Computed values

compound  space group  theory  result
MgAgAs-type ErAuSn  -  r2SCAN+rVV10  unit cell volume (12 atoms) 289.6 Å³
WMoN  R3m  DFT (PBE)  unit cell volume (hexagonal axes) 109.7 Å³; number of atoms in the cell 9
Fe$_{3}$BiO$_{8}$  R-3m, no. 166  DFT (PBE)  unit cell volume (hexagonal axes) 450.1 Å³; number of formula units Z 3
CrRh$_{2}$Sn  I4/mmm, no. 139  hybrid DFT (HSE06)  unit cell volume 121.0 Å³; number of atoms in the cell 8
Co$_{2}$RhNi$_{3}$Cd$_{6}$  Immm, no. 71  DFT (PBEsol)  unit cell volume (Z = 2) 349.9 Å³; volume per atom 14.58 Å³
Cu$_{6}$Zn  C2/m, no. 12  DFT (PBEsol)  unit cell volume (Z = 2) 163.9 Å³; volume per atom 11.71 Å³
Pt7Sb  Fm-3m  DFT (r2SCAN)  unit cell volume 509.1 Å³; number of formula units Z 4
CsCl-type TlBr  Pm-3m, no. 221  PET-MAD-S 1.6 (machine-learned potential)  unit cell volume (Z = 1) 64.42 Å³
BaPdSi  P2$_{1}$/c, no. 14  DFT (r2SCAN)  unit cell volume 310.1 Å³; number of formula units Z 4
Ca8Mn8AlSi7O32  P1  hybrid DFT (HSE06)  unit cell volume 715.1 Å³; number of formula units Z 1
MgMoSe$_{4}$  P2/c, no. 13  PET-OMat-S (machine-learned potential)  unit cell volume 286.4 Å³; number of atoms in the cell 12; volume per atom 23.87 Å³
KCaCl$_{3}$  R3c, no. 161  r2SCAN+rVV10  unit cell volume (hexagonal axes) 866.7 Å³; number of formula units Z 6
CaTl$_{2}$SiSe$_{4}$  I-42m, no. 121  DFT (PBEsol)  unit cell volume 427.0 Å³; number of formula units Z 2
SrZnSe$_{2}$  Pmn2$_{1}$, no. 31  r2SCAN+rVV10  unit cell volume (Z = 2) 211.5 Å³
La2Co2S5  P21/c  r2SCAN+rVV10  unit cell volume (Z = 8) 1459 Å³
ThSnAs$_{2}$  P4/mmm, no. 123  DFT (PBE)  unit cell volume (Z = 1) 109.0 Å³
anatase TiO$_{2}$  -  optB86b-vdW  unit cell volume (12 atoms) 137.4 Å³
Li$_{9}$Cr$_{2}$N$_{7}$  P1, no. 1  DFT (r2SCAN)  unit cell volume (Z = 1) 178.4 Å³
NaBaSnBiO6  F-43m  MACE-MPA-0 (machine-learned potential)  unit cell volume 592.3 Å³; number of atoms in the cell 40
Pt2In  P-1  HSEsol  unit cell volume 97.29 Å³; number of atoms in the cell 6
ZrBi  P2$_{1}$3, no. 198  DFT (r2SCAN)  unit cell volume 196.4 Å³; number of atoms in the cell 8
Cd$_{4}$SnSe$_{5}$  Imm2, no. 44  DFT (r2SCAN)  unit cell volume (Z = 2) 609.6 Å³
Sn$_{2}$Cd$_{4}$SeTe$_{5}$  P3m1, no. 156  DFT (r2SCAN)  unit cell volume (12 atoms) 342.4 Å³
hexagonal NiTe  -  RPBE  unit cell volume (Z = 2) 76.42 Å³